First-principles data

C<sub>4</sub>H<sub>14</sub>Cl<sub>2</sub>N<sub>2</sub>O<sub>6</sub>Zn [#15]
functional: r²SCAN+rVV10
unit cell volume (Z = 4): 1075 Å³

AsSeBr [#160]
functional: rev-vdW-DF2
cell volume V (hexagonal axes, Z = 3): 235.4 Å³

BeEuP [#187]
functional: DFT (r2SCAN)
volume of the conventional unit cell: 53.88 Å³
number of atoms in the cell: 3

Nb4Pd4Si3Ge [Pm]
functional: DFT-PBEsol
volume of the unit cell: 180.0 Å³
number of formula units Z: 1
volume per atom: 15.00 Å³

NbTi<sub>3</sub>C<sub>2</sub>N<sub>2</sub> [#160]
functional: DFT-PBEsol
volume of the unit cell (hexagonal axes): 237.8 Å³
number of atoms in the cell: 24

Sn<sub>4</sub>Ti<sub>6</sub>Hf [#187]
functional: DFT (r2SCAN)
cell volume V: 222.9 Å³
number of formula units Z: 1

Mn6Co5Ga [Cmmm]
functional: DFT (r2SCAN)
unit cell volume: 294.7 Å³
number of atoms in the cell: 24

HgMgSe<sub>2</sub> [#31]
functional: WC
unit cell volume: 215.4 Å³
number of formula units Z: 2

TiW<sub>2</sub>Nb<sub>2</sub>C<sub>5</sub> [#156]
functional: OFR2
volume of the unit cell: 108.7 Å³
number of atoms in the cell: 10

InSbTe<sub>4</sub> [#2]
functional: DFT-PBEsol
unit cell volume: 720.2 Å³
number of atoms in the cell: 24

rubidium hydrosulfide [#63]
functional: DFT (r2SCAN)
unit cell volume (12 atoms): 311.8 Å³

ZnLi<sub>2</sub>Ge<sub>2</sub>Si<sub>2</sub> [#82]
functional: DFT (r2SCAN)
volume of the unit cell: 479.9 Å³
number of atoms in the cell: 28

RhSr [#63]
functional: DFT (r2SCAN)
unit-cell volume: 220.7 Å³
number of atoms in the cell: 8

PbGeC2 [P-4m2]
functional: DFT (r2SCAN)
volume of the unit cell (4 atoms): 59.64 Å³

LaScMo10 [I4/mmm]
functional: HSE03
volume of the conventional unit cell: 404.0 Å³
number of formula units Z: 2
volume per atom: 16.83 Å³

Na3TaO4 [P2/c]
functional: DFT (r2SCAN)
volume of the conventional unit cell: 191.7 Å³
number of formula units Z: 2

Hg<sub>3</sub>SeTe<sub>2</sub> [#119]
functional: PET-MAD-S 1.6 (machine-learned potential)
unit cell volume: 403.0 Å³
number of atoms in the cell: 12

rhombohedral NdGd3Ge4O14 [R-3m, #166]
functional: DFT (r2SCAN)
volume of the conventional unit cell (hexagonal axes): 759.7 Å³
number of formula units Z: 3
volume per atom: 11.51 Å³

Co<sub>2</sub>LaSi<sub>2</sub> [#69]
functional: DFT (r2SCAN)
volume of the conventional unit cell: 320.6 Å³
number of atoms in the cell: 20

Cu<sub>2</sub>CoCa [#160]
functional: DFT (r2SCAN)
cell volume V (hexagonal axes): 219.2 Å³
number of formula units Z: 3

Tl<sub>2</sub>PF<sub>6</sub>Cl [#166]
functional: DFT (r2SCAN)
unit cell volume (hexagonal axes): 1121 Å³
number of atoms in the cell: 60

AlFe<sub>3</sub>Ni<sub>4</sub>Cu<sub>8</sub>S<sub>16</sub> [#121]
functional: DFT (r2SCAN)
unit-cell volume: 1121 Å³
number of formula units Z: 2

PbGa<sub>2</sub>CdO<sub>6</sub> [#164]
functional: PBE+D3(BJ)
cell volume (10 atoms): 126.8 Å³
volume per atom: 12.68 Å³

Ag<sub>2</sub>Au<sub>3</sub> [#139]
functional: DFT (r2SCAN)
cell volume V: 174.1 Å³
number of formula units Z: 2

RhAgNa<sub>2</sub>Br<sub>6</sub> [#146]
functional: r²SCAN+rVV10
unit-cell volume (hexagonal axes, 30 atoms): 776.4 Å³

AgPbO<sub>2</sub> [#123]
functional: DFT (LDA)
cell volume (Z = 1): 57.06 Å³

AlGa3Te2Se2 [P1]
functional: rev-vdW-DF2
volume of the conventional unit cell (8 atoms): 223.4 Å³

Ba<sub>6</sub>Si<sub>2</sub>OS [#12]
functional: r²SCAN+rVV10
volume of the conventional unit cell: 679.4 Å³
number of formula units Z: 2

CeRb<sub>3</sub>Sb<sub>2</sub>Te<sub>6</sub> [#12]
functional: r²SCAN+rVV10
unit-cell volume: 910.6 Å³
number of atoms in the cell: 24

RbK2Bi [Fm-3m]
functional: r²SCAN+rVV10
conventional cell volume: 635.8 Å³
number of formula units Z: 4

SnAuSc [#186]
functional: CHGNet 0.3.0 (machine-learned potential)
volume of the conventional unit cell: 131.5 Å³
number of formula units Z: 2

rock-salt yttrium monotelluride [#225]
functional: rSCAN
volume of the conventional unit cell (Z = 4): 233.9 Å³